Computed values

Within r²SCAN, Al1 C2 Ge1 Ti4 [#187] is found to have a 400–700 nm absorption cross section per volume of a sphere in water in the small-particle limit of 14 μm²/μm³ and a 700–1350 nm absorption cross section per volume of a sphere in water in the small-particle limit of 5.4 μm²/μm³.
Ag2 Au4 Zn1 [#65] was studied in r²SCAN, where its unscreened plasma frequency equals 7.65 eV, its root-mean-square Fermi velocity equals 12.2 ×10⁵ m/s, its λ × ρ0 equals 10.6 ×10⁻¹⁶ Ω m², its minimum plasma energy ħω_p equals 6.76 eV, its largest principal value of ωp equals 8.25 eV and its best-axis ρλ equals 9.23 ×10⁻¹⁶ Ω m².
Within r2SCAN+rVV10, Bi3 Pd4 Sn1 Sr2 [#115] is found to have a D(EF) with spin-orbit interaction of 0.50 per eV per atom.
Within r²SCAN, Na1 O6 Si2 Y1 [#15] is found to have a ΔE_hull of 3 meV per atom, a cohesive energy of 6.32 eV atom⁻¹ and a mass density of 3.57 g/cm³.